Simulation summary

| Crystal | Symmetry | Method | Result |
|---|---|---|---|
| Sr₂Sb₂O₅ | C2/m | HISS | unit cell volume 339.6 Å³; number of atoms in the cell 18 |
| Li2SrSnS4 | I-42m | r2SCAN meta-GGA | unit cell volume 358.9 Å³; number of formula units Z 2 |